Simulation summary

When MgZn2S3 (I-4m2) is calculated with MS2 (remark: doubtful: it includes the strain energy of another functional's geometry), the formation energy from the elements is -1.1 eV per atom.

When AlBNAs (R3m, no. 160) is calculated with LAK, the formation energy from the elements is -0.6 eV per atom.

When Cs3Co2Fe3O10 (I-42d, no. 122) is calculated with r2SCAN+U, the formation energy from the elements is -1.5 eV per atom.

When Ag5Hg2O6 (C2/m, no. 12) is calculated with DFT (r2SCAN), the formation energy from the elements is -0.1 eV per atom.

When Ca4Hf3ZrTe12 (P-1) is calculated with DFT-PBEsol, the formation energy from the elements is -1.1 eV per atom.

We ran DFT-PBE on CeIr3Si2 (Imma, no. 74) and found that its formation energy from the elements is -0.9 eV per atom.

We ran DFT-PBEsol on Cd3Pb (Pm-3m, no. 221) and found that its formation energy from the elements is 0.1 eV per atom.

We ran DFT-PBEsol on ZnTe (zinc telluride) (P63/mmc, no. 194) and found that its formation energy from the elements is -0.1 eV per atom. Measurements on ZnTe (zincblende (B3), F-43m) find a formation enthalpy of -0.624 eV/atom (298 K).

We ran DFT-PBEsol on A15 V3Pt and found that its formation energy from the elements is -0.5 eV per atom.

We ran PET-MAD-S 1.6 (machine-learned potential) on Ag2CuIn (I-4m2, no. 119) and found that its formation energy from the elements is 0.0 eV per atom.

We ran PBE+D3(BJ) on Bi2Sr2MgCu2O8 (I4/mmm) and found that its formation energy from the elements is -1.6 eV per atom.

We ran DFT (r2SCAN) on BaZn2 (P6/mmm, no. 191) and found that its formation energy from the elements is -0.2 eV per atom.

We ran PET-OMAD-S (machine-learned potential) on TiNbSiGe (Cmm2) and found that its formation energy from the elements is -0.5 eV per atom.

When AgCu2Al (P-3m1, no. 164) is calculated with PET-MAD-S 1.6 (machine-learned potential), the formation energy from the elements is 0.0 eV per atom.

When FeCo2B3 (Pnma, no. 62) is calculated with DFT (r2SCAN), the formation energy from the elements is -0.2 eV per atom.

We ran DFT (r2SCAN) on AcNbO3 (Pm-3m, no. 221) and found that its formation energy from the elements is -3.0 eV per atom.